Task: estimate the DFT-r2SCAN result for Ba2MgP2 in Cmc21.
Answer: cell volume 611.2 Å³ and number of atoms in the cell 20

Q: What does DFT-r2SCAN give for Gd2PbRh2 in Cmmm, no. 65?
A: The cell volume is 227.5 Å³, the number of formula units Z is 2 and the volume per atom is 22.75 Å³.